BaSrGa4 in F-43m by MACE-MPA-0 (machine-learned potential) → K_0 34 GPa
Sr2SnS3 in C2/c by r2SCAN → r2SCAN band gap without spin-orbit coupling 2.23 eV
HfZnIn2 in P4/mmm, no. 123 by r2SCAN → DOS(E_F) (with SOC) 0.28 per eV per atom
Hf3Cr2Ga6 in Pmmn, no. 59 by r2SCAN → elastic tensor component C44 58.4 GPa, elastic tensor component C55 76.2 GPa, elastic tensor component C66 77.9 GPa
HfCuAl5 in P4/mmm, no. 123 by r2SCAN → unscreened Drude plasma energy 6.20 eV, minimum unscreened plasma energy over polarizations 5.53 eV, position of the lowest plasmon resonance 16.28 eV, plasmonic figure of merit −ε′/ε″ at 633 nm 0.14, solar absorptance α_s (opaque) 36 %, visible light transmittance of a 10 nm film 21 %
AgScNpSe4 in Imma, no. 74 by r2SCAN+rVV10 → VB1–VB2 splitting in the spin channel of the VBM 0.02 eV
Pb2ZrTiO6 in R3m, no. 160, point defect Sb_Ti by HSE06 → no-phonon line energy for hole trapping by the defect in charge state 0 3.21 eV, lattice reorganization energy λ (h⁺ capture, initial q = 0) 0.77 eV, average phonon energy for hole capture in charge state 0 79 meV, classical barrier ΔE_b for non-radiative hole capture in the 0 charge state 1.93 eV, luminescence band maximum for radiative capture of a hole by the defect with charge 0 2.44 eV, emission FWHM at 300 K for hole capture in charge state 0 0.61 eV
GeS in Amm2, no. 38 by r2SCAN+rVV10 → imaginary part of the dielectric constant due to interband transitions at 0.5 eV 1.4, imaginary part of the dielectric constant due to interband transitions at 0.75 eV 1.3, imaginary part of the dielectric constant due to interband transitions at 1 eV 1.4, imaginary part of the dielectric constant due to interband transitions at 1.25 eV 1.5, imaginary part of the dielectric constant due to interband transitions at 1.5 eV 2.0, imaginary part of the dielectric constant due to interband transitions at 2 eV 7.9
LaMnGeO5 in P-1, no. 2 by r2SCAN+U → elastic tensor component C11 197 GPa, elastic tensor component C12 99.2 GPa, elastic tensor component C13 79.1 GPa, elastic tensor component C22 210 GPa, elastic tensor component C23 72.3 GPa, elastic tensor component C33 228 GPa
Li12WMo5O24 in P1, no. 1 by HSE06 → ΔE_f -2.21 eV atom⁻¹
α-AgGaO2 in R-3m, Ag migration by the interstitial mechanism, charge: 1, path: the easiest by r2SCAN on a learned potential's paths → migration energy barrier 0.06 eV
Sc2S2.25Se0.75 in Fddd, no. 70, configurationally random alloy by HSE06 → calculated E_gap with SO coupling 1.72 eV, calculated smallest direct gap 1.81 eV, calculated band-gap bowing 0.37 eV, optical bowing coefficient including spin–orbit interaction 0.44 eV
μ-Mo6Co7 by r2SCAN → density of states at the Fermi level 0.85 per eV per atom
Nd3UO6Cl3 in P63/m, at 600 K by r2SCAN → median v_g of heat-carrying phonons along the direction of lowest κ 1.5 km s⁻¹, median τ_ph (heat carriers, lowest-κ direction) 3.0 ps
RbBaZnF6 in Imma, no. 74 by r2SCAN → mean atoms-in-molecules (AIM) charge on Rb 0.93 e, mean atoms-in-molecules (AIM) charge on Ba 1.73 e, mean atoms-in-molecules (AIM) charge on Zn 1.72 e, mean atoms-in-molecules (AIM) charge on F -0.73 e
InP, Sn_In–P_In center by HSE06 → association energy (positive if bound) for p-type limit, E_F = E_v -0.58 eV, association energy (positive if bound) for E_F = E_v + E_g/2 -0.44 eV, association energy (positive if bound) for n-type limit, E_F = E_c 0.28 eV, association energy (positive if bound) for neutral pair from neutral constituents 0.28 eV
Co2SnP in Pmmn, no. 59 by r2SCAN → number of electrons in occupied 3d states per Co atom 8.0, Co 3d-band center vs. E_F (occupied states) -2.21 eV, number of electrons in occupied 5s states per Sn atom 1.5, Sn 5s-band center vs. E_F (occupied states) -7.83 eV, number of electrons in occupied 5p states per Sn atom 2.6, Sn 5p-band center vs. E_F (occupied states) -3.96 eV
Mg3SnSi2O8 in C2/m, +2% biaxial strain in the (100) plane, other dimensions held by GW (G0W0 from HSE06) → calculated direct gap E_g,dir 4.655 eV
C8H16N2O2S2 in P2_1/c, no. 14 by r2SCAN+rVV10 → mean C Bader volume 8.1 Å^3, mean H Bader volume 5.7 Å^3, mean O Bader volume 16.4 Å^3, mean N Bader volume 13.4 Å^3, mean S Bader volume 32.3 Å^3
ZrZn5Ga in P4/mmm, no. 123 by SevenNet-0 (machine-learned potential) (remark: doubtful: it relaxed to a cell whose proportions differ from the given one's by over 8%) → K_0 79 GPa
TiMoCN in P6_3mc, no. 186, neutral point defect Mo_Ti, 32-site supercell by PBEsol → electronic density of states near the Fermi level (within about 0.4 eV) 0.637 states/eV per atom, spin polarization near the Fermi level 1.29 %, net spin magnetic moment per cell 2.402 μ_B, largest local magnetic moment (spin contribution) 0.285 μ_B
Bi(0001)–fluorite-structured CdF2(110) interface by r2SCAN+rVV10 (remark: this method failed a lab check: a work of adhesion's change between two substrates) → work of separation W_sep 0.56 J/m^2, work of adhesion (capped at twice the metal surface energy) 0.56 J/m^2, θ_c 38 degrees
RbLiSeO3·2H2O in P1, no. 1 by HSE06 → calculated smallest direct gap 6.37 eV, calculated E_gap with SO coupling 5.97 eV
Zn2TiO4 in P4322, (100) surface, ending in half a plane of Zn over 2 O, from the bulk band edges by HSE06 → VBM depth below vacuum 6.47 eV
Mg7Zn5 in C2/m, no. 12 by r2SCAN → distance between nearest zinc atoms 2.59 Å, shortest Mg–Zn bond length 2.70 Å
Ni2In in Fd-3m, no. 227 by SevenNet-0 (machine-learned potential) (remark: without LO-TO splitting) → highest Γ-point phonon frequency 281 cm⁻¹
Li3PSSe3 in Cm, no. 8 by PBEsol → volume 21.6 Å³/atom
La4Cu6MgS10 in P-1, no. 2 by r2SCAN (remark: without LO-TO splitting) → highest Γ-point phonon frequency 337 cm⁻¹
Hf3GeO8 in I-42m, no. 121, Va_Hf migration, ion charge: 4, path: the easiest by HSE06 on a learned potential's paths → migration energy barrier 2.81 eV
rutile SnO2, F hopping between interstitial positions, q = -1 by CCSD(T) embedded in RPA+ (remark: this method missed its lab check) → activation energy for migration along [0 0 1] 0.09 eV
Ba4SrZn in P4/mmm by r2SCAN → shortest Ba–Zn bond length 3.53 Å, distance between nearest barium atoms 3.80 Å, distance between nearest strontium atoms 4.22 Å
Sr2MnAlTe5 in Cmc2_1, no. 36 by r2SCAN+rVV10 → elastic tensor component C11 68.5 GPa, elastic tensor component C12 19.8 GPa, elastic tensor component C13 19.0 GPa, elastic tensor component C22 25.7 GPa, elastic tensor component C23 18.3 GPa, elastic tensor component C33 41.9 GPa